## scheelite-type barium tungstate, O 1s
DFT-HSE06 results
binding energy relative to the valence band maximum: 526.50 eV

## SnMg2SiP4 (space group No. 82), P 2p3/2
DFT-HSE06 results
binding energy relative to the valence band maximum: 127.36 eV

## ZnMgSe2 (space group No. 115), Zn 2p3/2
DFT-HSE06 results
binding energy relative to the valence band maximum: 1017.98 eV

## Ga3BN4 (space group No. 8), N 1s
DFT-HSE06 results
binding energy relative to the valence band maximum: 395.10 eV

## ZnInGaO4 (space group R3m), In 3d core level, reference: indium, in space group 139
DFT-r2SCAN results
binding energy relative to the valence band maximum: 442.86 eV
core-level shift: -1.04 eV
initial-state core-level shift: -2.79 eV
final-state relaxation component of ΔBE: 1.75 eV

## VMnBiO5 (space group No. 2), O 1s
DFT-HSE06 results
binding energy relative to the valence band maximum: 527.88 eV

## V2TaO6 (space group No. 38), V 2p3/2
r²SCAN+U results
binding energy relative to the valence band maximum: 514.99 eV

## cuprite (cuprous oxide), Cu 2p3/2
DFT-HSE06 results
binding energy relative to the valence band maximum: 929.76 eV

## foordite tin niobate, Nb 3d5/2
DFT-HSE06 results
binding energy relative to the valence band maximum: 204.58 eV

## lithium niobate-type magnesium titanate, Ti 2p3/2
DFT-HSE06 results
binding energy relative to the valence band maximum: 454.86 eV

## CdHg3S4 (space group No. 121), S 2p3/2
DFT-HSE06 results
binding energy relative to the valence band maximum: 160.30 eV

## Ag3NSeO3 (space group No. 161), O 1s
DFT-HSE06 results
binding energy relative to the valence band maximum: 528.95 eV

## Ge4Se3S (space group No. 2), S 2p, reference: 2H-TaS2, in space group 194
DFT-r2SCAN results
binding energy relative to the valence band maximum: 161.51 eV
core-level shift: 0.70 eV
initial-state core-level shift: 0.63 eV
final-state relaxation component of ΔBE: 0.07 eV

## RhAgF6 (space group No. 2), F 1s
DFT-HSE06 results
binding energy relative to the valence band maximum: 680.05 eV

## rubidium hexafluorozirconate (Rb2ZrF6) (space group No. 164), Zr 3d, reference: zirconium, in space group 194
DFT-r2SCAN results
binding energy relative to the valence band maximum: 179.18 eV
core-level shift: 0.38 eV
initial-state core-level shift: -3.18 eV
final-state relaxation component of ΔBE: 3.56 eV

## VZrO4 (space group No. 13), Zr 3d5/2
r²SCAN+U results
binding energy relative to the valence band maximum: 181.33 eV